First-principles data

## Pb2SiC3 (space group P3m1, No. 156)
r2SCAN+rVV10 results
DOS within ~0.4 eV of E_F: 0.116 states/eV per atom

## C12H20BPSi (space group P21)
r2SCAN results
r²SCAN bandgap excluding SOC: 4.38 eV

## Hf0.53Nb0.28Zn0.19Ox glass
r2SCAN with HSE06's shift results
remark: a learned potential made the glass
calculated E_Tauc: 4.29 eV
refractive index at 633 nm: 2.163

## cubic double perovskite TaHoBa2O6 (110) surface, 11.9 Å thick layer
PBEsol results
average nearest-neighbour interatomic distance: 2.142 Å
slab thickness d between the centres of the outermost atoms: 11.24 Å
shortest nearest-neighbor distance: 1.852 Å

## Sc3Si5 on Si(001)
r2SCAN results
interfacial energy σ: 0.93 J/m²

## InFeBa2O5 (space group Imma, No. 74)
r2SCAN+U results
B/G: 2.12
longitudinal sound velocity: 5.37 km s⁻¹
transverse speed of sound: 2.89 km s⁻¹
Debye sound velocity v_D: 3.22 km s⁻¹
Debye temperature: 382 K
minimum lattice thermal conductivity κ_min: 0.98 W/(m·K)

## MgBa2Si2O7 (space group P-421m, No. 113), potassium-for-barium substitution (K_Ba), growth conditions most conducive to defect formation
r2SCAN with HSE06 band edges results
remark: further charges may be stable
ΔH_f (E_F = E_VBM + E_g/2): -0.20 eV

## AlNa3P2 (space group Ibam, No. 72), holes
r2SCAN+SOC results
Seebeck coefficient (1e+18 cm⁻³ doping, 300 K): 682 μV/K
Seebeck coefficient (1e+19 cm⁻³ doping, 300 K): 484 μV/K
Seebeck coefficient (1e+20 cm⁻³ doping, 300 K): 288 μV/K
Seebeck coefficient (1e+21 cm⁻³ doping, 300 K): 108 μV/K

## Bi2TiZr6 (space group P-62m, No. 189)
r2SCAN results
cell volume per atom: 23.2 Å3/atom

## full-Heusler AlMnCo2
r2SCAN results
total magnetic moment per atom: 1.03 μB/atom
observed: saturation moment per atom = 1.01 μB (bulk)

## Mn2AgLaSr3O9 (10-11) surface (space group P3, No. 143)
r2SCAN+U results
remark: may be polar
surface energy γ: 1.17 J/m²

## Hg2K3 (space group Immm, No. 71)
r2SCAN results
real part ε_1 of the complex permittivity for 633 nm light: -5.6
imaginary part of the dielectric function at 633 nm: 2.0

## MAX-phase GaNb2C
r2SCAN results
resistivity–mean free path product along the worst axis: 26.5 ×10⁻¹⁶ Ω m²

## Ag2GeO3 (space group Cmc21, No. 36), electrons
r2SCAN+SOC results
remark: The undoped crystal's own electrons and holes change the coefficient by 10 μV/K or more up to 10¹⁸ per cm³ at 300 K, up to 10¹⁹ at 600 K and up to 10¹⁹ at 900 K, and the second set's often at heavier doping and lower temperature too. Those values hang on the gap, and on giving electrons and holes the same relaxation time. r2SCAN usually makes a gap too narrow. HSE06 gives these bands a gap of 1.18 eV
peak thermoelectric power factor per relaxation time at 300 K: 2.4 ×10¹⁰ W/(m K² s)
peak thermoelectric power factor per relaxation time at 600 K: 6.6 ×10¹⁰ W/(m K² s)
peak thermoelectric power factor per relaxation time at 900 K: 12 ×10¹⁰ W/(m K² s)

## Cr8W (space group I4/mmm, No. 139)
PBEsol results
E_f: 0.04 eV/atom

## ZnCo8Sc3 (space group R3m, No. 160)
r2SCAN results
DOS at the Fermi level: 0.95 per eV per atom

## BaSe2 (space group C2/c, No. 15), electrons
HSE06+SOC results
Seebeck coefficient (1e+18 cm⁻³ doping, 300 K): -603 μV/K
Seebeck coefficient (1e+19 cm⁻³ doping, 300 K): -413 μV/K
Seebeck coefficient (1e+20 cm⁻³ doping, 300 K): -247 μV/K
Seebeck coefficient (1e+21 cm⁻³ doping, 300 K): -76 μV/K

## La4CoIn (space group C2/m)
r2SCAN+rVV10 results
cell volume per atom: 29.4 Å3/atom

## AuCoNb (space group Cmcm, No. 63)
r2SCAN results
modulus of rigidity (G): 62.3 GPa
modulus of elasticity in tension: 168 GPa
Poisson's ratio: 0.34
mass density: 12.6 g/cm³
incompressibility K: 177 GPa
A^U: 0.69

## Ga4Sr5 (space group C2/m, No. 12)
r2SCAN results
imaginary part of the interband dielectric function at 0.5 eV: 42
imaginary part of the interband dielectric function at 0.75 eV: 24
imaginary part of the interband dielectric function at 1 eV: 22
imaginary part of the interband dielectric function at 1.25 eV: 17
imaginary part of the interband dielectric function at 1.5 eV: 19
imaginary part of the interband dielectric function at 2 eV: 14

## Pd3CuNa4O8 (space group C2/m, No. 12)
r2SCAN+U results
total magnetic moment per atom: 0.00 μB/atom

## Sn6AsTe3S2 (space group C2/m, No. 12)
r2SCAN+rVV10 results
plasma frequency ω_p: 3.61 eV
root-mean-square Fermi velocity: 6.78 ×10⁵ m/s
product of resistivity and mean free path: 27.4 ×10⁻¹⁶ Ω m²
lowest Drude plasma frequency: 3.44 eV
ħω_p (max): 3.78 eV
product of resistivity and electron mean free path along the most favourable axis: 25.1 ×10⁻¹⁶ Ω m²

## WS2(0001)/SnO(001) interface
r2SCAN+rVV10 results
work of separation per unit area: 0.273 J/m²
d_min (film–substrate): 3.76 Å
potential step due to the interface dipole: 0.109 eV

## InRh2Nd2 (space group P4/mbm, No. 127)
r2SCAN results
Rh–Rh nearest-neighbor distance: 2.77 Å
minimum Nd–Rh interatomic distance: 2.89 Å
minimum Rh–In interatomic distance: 2.95 Å